- ilmenite-type MgNaCl<sub>3</sub>, 300 K: DFT (r2SCAN) 100 × F<sub>cubic</sub>/F<sub>harmonic</sub> at classical thermal displacements 23, percentage contribution of four-phonon processes to the scattering of heat-carrying phonons 11, coherence contribution to lattice thermal conductivity in percent 19
- orthorhombic Sc-Co-Pt-Ag compound ScCoPtAg in Pmmm: DFT (LDA) total magnetic moment per atom 0.2 Bohr magnetons per atom
- tetragonal Pr-Pt-In compound Pr<sub>2</sub>Pt<sub>2</sub>In in P4/mbm: DFT (r2SCAN) electronic DOS at the Fermi energy 0.61 per eV per atom
- V6CoRu5 in Immm: r2SCAN+SOC magnetocrystalline anisotropy constant 0.028 MJ/m³, anisotropy energy E<sub>ani</sub> 0.0040 meV per magnetic atom, dimensionless magnetic hardness (κ) 0.43, theoretical maximum energy product 35 kJ/m³, net spin magnetization 0.43 T